Simulation summary

HSE06 hybrid DFT run on LuTeI in R3m finished: calculated band-gap energy = 2.43 eV